Formula  Symmetry  Theory  Free path beyond which half of the heat is carried at 300 K by the Boltzmann equation in r2SCAN+U [nm]  Share of the heat-carrying phonons' scattering that is by four-phonon collisions at 300 K by the Boltzmann equation in r2SCAN+U [%]  Share of the lattice thermal conductivity in r2SCAN+U at 300 K that is left in grains of 50 nm [%]
BaNd2NiO5  Immm  r2SCAN+U  4.0  22.0  86.1